Simulation summary

At the r2SCAN+rVV10 level, orthorhombic Cs4AtCl3 (space group Cmmm, #65) shows an electron band mass of 0.39 m₀.

At the DFT (r2SCAN) level, monoclinic BaUTiO6(001) surface (space group P2_1/c, #14) (outermost layer O, subsurface O and U, from the bulk band edges) shows a surface ionization potential (IP) of 6.05 eV.

According to Boltzmann equation in PET-MAD, on a structure that the potential relaxed and DFT didn't, tetragonal LiAuIn2Te4 (space group I-4, #82) (temperature: 300) has a mean frequency-normalised phonon linewidth at room temperature from MLIP-based Boltzmann transport of 27.41 %.

According to DFT (r2SCAN), orthorhombic RbPm2F7 (space group Cmmm, #65) (remark: 4f levels left out) has a calculated direct band gap of 7.07 eV.

At the r2SCAN+rVV10 level, tetragonal VP2H8Br6 (space group I4/m, #87) shows an energy above the hull (EAH) of 0.0 meV per atom, an E_coh of 2.79 eV per atom and a theoretical density of 3.36 g/cm³.

At the r2SCAN+rVV10 level, Ba8PdPt3 (space group R-3m) shows a barium 5d density of states at the Fermi energy per eV per barium atom of 0.43, a palladium 4d density of states at the Fermi energy per eV per palladium atom of 0.021 and a platinum 5d density of states at the Fermi energy per eV per platinum atom of 0.026.

According to PBEsol+DMFT, tetragonal NbW2O6 (space group P4_2/mnm, #136) has a maximum dynamically screened moment of a d shell in the paramagnetic state of 0.116 μB, an instantaneous d-shell moment (maximum over sites) of 1.465 μB and a quasiparticle mass enhancement factor m*/mb of 1.032.

According to DFT (r2SCAN), tetragonal AgAlSiS4 (space group I-4, #82) has an αe of 0.802, a binding energy of the electron polaron of 34 meV, an electron effective mass including polaronic renormalisation of 0.43 m₀, a hole Fröhlich coupling constant of 1.82, a polaronic binding energy of a hole of 77 meV and an average energy of the polar longitudinal-optic modes of 41 meV.

According to evGW@r2SCAN, tetragonal TiO2 (space group I-4, #82) (in the GeO2 lattice) has a calculated VBM–CBM gap of 7.69 eV. When unstrained TiO2 (anatase, I41/amd) is measured, the band gap is 3.26 eV.

At the HSE06 + SOC level, orthorhombic Sc2TeS2 (space group Immm, #71) shows a σa/τ (undoped, 900 K) of 0.0014 ×10¹⁸ per Ω m s, a b-axis electrical conductivity per relaxation time σ/τ of the undoped material at 900 K of 0.00051 ×10¹⁸ per Ω m s and an undoped electrical conductivity over relaxation time along the c axis at 900 K of 0.00074 ×10¹⁸ per Ω m s.

According to DFT (r2SCAN), monoclinic Sc3IrSi3 (space group C2/m, #12) has a ΔEf of -1.00 eV per atom.

According to DFT (r2SCAN), rhombohedral RbBrF6 (space group R-3m, #166) has a rigidity modulus of 7.9 GPa, an E-modulus of 20.7 GPa, a Poisson ratio of 0.31, a theoretical density of 3.52 g/cm³, a bulk modulus of 18.3 GPa and a universal anisotropy index A^U of 2.1.

According to DFT (r2SCAN), ZrN on GaAs(001) has an interfacial energy per unit area (γ_int) of 1.37 J m⁻².

At the DFT (r2SCAN) level, double perovskite Sr2YRuO6 (600 K) shows a median mean free path (MFP) of heat-conducting phonons of 11 nm, a median group velocity vg of the heat carriers of 3.0 km/s and a median phonon scattering time for heat-carrying modes of 3.4 ps.

According to DFT (r2SCAN), Ba3Ni2Sn7 (space group Cmmm) has a N(EF) with SOC of 0.59 per eV per atom.

At the r2SCAN with HSE06 band edges level, a Ta-on-Al antisite defect in tetragonal AlTaO4 (space group I4_1md, #109) shows a number of unpaired electrons per defect of charge +2 of 0.00, a number of unpaired electrons per defect of charge +1 of 1, a number of unpaired electrons per defect of charge 0 of 0.00, a number of unpaired electrons per defect of charge -1 of 1 and a number of unpaired electrons per defect of charge -2 of 0.00.

According to hybrid DFT (HSE06), cubic K2LuIrO6 (space group Fm-3m, #225) has a calculated VBM–CBM gap of 0.00 eV.

According to r2SCAN+U+rVV10 shifted to the HSE06 gap, KCaMnCl6 (space group C2/c) has a calculated onset–gap separation (E_onset − E_gap) of 0.08 eV, a direct absorption edge (α = 10 μm⁻¹) of 3.29 eV, an absorption coefficient at 589 nm from direct transitions of 0.00 per μm and a photovoltaic efficiency limit of a 0.5 μm film from direct optical transitions of 12.8 %.

At the r2SCAN+U level, Pb2CoTeO6 (space group P-1) shows an avg. spin mag. moment per Co (own + induced) of 3 μB.

At the DFT (r2SCAN) level, Ra2Ag5AmS6 (space group C2/m) shows an Ag 4d electron count per atom (filled states) of 9.8, an occupied Ag 4d band centre relative to EF of -3.82 eV, an Am 6d electron count per atom (filled states) of 2.1, an Am 5f electron count per atom (filled states) of 6.4, an occupied Am 5f band centre relative to EF of -1.07 eV and a S 3p electron count per atom (filled states) of 5.0.

At the r2SCAN with HSE06 band edges level, interstitial Y in YBi(PO4)2 (space group I-4m2) shows a (3+/2+) thermodynamic transition level above the valence band edge of 2.91 eV, a (3+/2+) thermodynamic transition level below the conduction band edge of 3.33 eV, a (2+/+) thermodynamic transition level above the valence band edge of 3.43 eV and a (2+/+) thermodynamic transition level below the conduction band edge of 2.81 eV.

At the DFT (r2SCAN) level, hexagonal RuRh (space group P-6m2, #187) shows a ruthenium 4d density of states at the Fermi energy per eV per ruthenium atom of 1.05 and a rhodium 4d density of states at the Fermi energy per eV per rhodium atom of 0.94.

According to r2SCAN + SOC, orthorhombic CuScSnSe2S (space group Cmcm, #63) has a spin splitting ΔEVB of 0.00 meV, a spin-splitting parameter α of the valence band of 0.00 eV Å, a CB spin splitting of 0.00 meV and a spin-splitting strength α in the conduction band of 0.00 eV Å.

At the vdW-DF2 level, monoclinic Sb2SSeTe (space group P2_1/m, #11) shows a volume per atom of 33.6 Å³/atom.